First-principles data

Task: estimate the DFT-r2SCAN result for Hf₄BiEu₃O₁₄ in R-3m.
Answer: magnetic polarization J 0.71 T

Q: What does DFT-r2SCAN give for Sr2RhZrO6 in C2/m?
A: The magnetic polarization J is 0.090 T and the spin polarization of the density of states at the Fermi level is -100 %.

Task: estimate the DFT-r2SCAN result for V2RhPt9 in P4/mmm.
Answer: magnetic polarization J 0.095 T and spin polarization of the density of states at the Fermi level 39 %

Task: estimate the DFT-r2SCAN result for PdCo₆La₁₂ in Im-3.
Answer: magnetic polarization J 0.017 T and spin polarization of the density of states at the Fermi level 0.0 %

Q: What does r²SCAN+rVV10 give for TiCuRbTe₂Se in P2₁/m?
A: The magnetic polarization J is 0.006 T and the spin polarization of the density of states at the Fermi level is 45 %.

Q: What does DFT-r2SCAN give for Sc4IrSb in P21/m?
A: The magnetic polarization J is 0.10 T and the spin polarization of the density of states at the Fermi level is 21 %.

Task: estimate the r²SCAN+rVV10 result for C₈H₁₄CuO₁₂ in P2₁.
Answer: magnetic polarization J 0.039 T

Q: What does DFT-r2SCAN give for Co₉WV₂ in R3m?
A: The magnetic polarization J is 0.42 T and the spin polarization of the density of states at the Fermi level is -82 %.

Task: estimate the DFT-r2SCAN result for Ru₂FeV₅ in I4/mmm.
Answer: magnetic polarization J 0.13 T and spin polarization of the density of states at the Fermi level 5 %

Q: What does DFT-r2SCAN give for Pt₂Ni₅Co in C2/m?
A: The magnetic polarization J is 0.81 T and the spin polarization of the density of states at the Fermi level is -73 %.

Task: estimate the DFT-r2SCAN result for Sr6SnGe2 in Immm.
Answer: magnetic polarization J 0.067 T and spin polarization of the density of states at the Fermi level -34 %

Q: What does DFT-r2SCAN give for Co₉Ta₂Zr in R-3m?
A: The magnetic polarization J is 1.00 T and the spin polarization of the density of states at the Fermi level is -37 %.